First-principles data

crystal & space group & functional & result \\
\hline
hcp lutetium & - & DFT (PBE) & unit-cell volume (2 atoms) 58.32 Å³; volume per atom 29.16 Å³ \\
KPtBi & No. 198 & DFT (r2SCAN) & unit-cell volume (Z = 4) 386.5 Å³ \\
Cu₃Sn₂O₅ & No. 1 & r2SCAN+rVV10 & unit cell volume (Z = 2) 267.6 Å³ \\
rock-salt TiC & Fm-3m & GFN1-xTB (tight binding) & volume of the unit cell 78.38 Å³; number of formula units Z 4 \\
LuRu₂Ga₂B & No. 123 & DFT (PBEsol) & cell volume 90.30 Å³; number of formula units Z 1 \\
Hf₃ZrC₂ & No. 6 & DFT (r2SCAN) & volume of the conventional unit cell (6 atoms) 99.12 Å³; volume per atom 16.52 Å³ \\
zirconium ditelluride & No. 186 & HSE06+D3(BJ) & conventional cell volume 170.9 Å³; number of formula units Z 2; volume per atom 28.49 Å³ \\
Hg₂SeTe & No. 160 & SG4 & volume of the unit cell (hexagonal axes) 761.6 Å³; number of atoms in the cell 24 \\
GeSeS & No. 24 & r2SCAN+rVV10 & volume of the unit cell (Z = 4) 302.3 Å³ \\
TaNi4Al3 & R-3m & DFT (r2SCAN) & conventional cell volume (hexagonal axes, Z = 3) 299.8 Å³ \\
NbMoB₂ & No. 38 & r2SCAN+SOC & cell volume V 86.61 Å³; number of atoms in the cell 8 \\
TaPdAg & No. 107 & rMS-RPBEl & cell volume 97.77 Å³; number of atoms in the cell 6 \\
Ga2AlN3 & Immm & DFT (r2SCAN) & cell volume V (12 atoms) 108.4 Å³ \\
tetrataenite (NiFe) & - & EAM (force field) & volume of the unit cell (2 atoms) 20.64 Å³ \\
NbVP & No. 189 & DFT (r2SCAN) & cell volume V 124.9 Å³; number of atoms in the cell 9; volume per atom 13.88 Å³ \\
Al₄NP₂As & No. 25 & DFT (r2SCAN) & unit-cell volume (8 atoms) 143.2 Å³ \\